First-principles data

1. orthorhombic PbTi$_{5}$ [Cmmm, No. 65]: DFT (PBEsol) unit cell volume 212.0 Å³, number of atoms in the cell 12
2. monoclinic CoMn$_{15}$Ca$_{8}$Sb$_{16}$ [Cm, No. 8]: r2SCANh volume of the conventional unit cell (80 atoms) 2134 Å³
3. cubic ZnTe (zinc telluride) [F$\bar{4}$3m, No. 216]: DFT (PBE) volume of the unit cell (Z = 4) 236.4 Å³
4. tetragonal MoCs$_{2}$OI$_{5}$ [I4mm, No. 107]: r2SCAN meta-GGA (remark: not the ground state) unit cell volume 775.6 Å³, number of atoms in the cell 18, volume per atom 43.09 Å³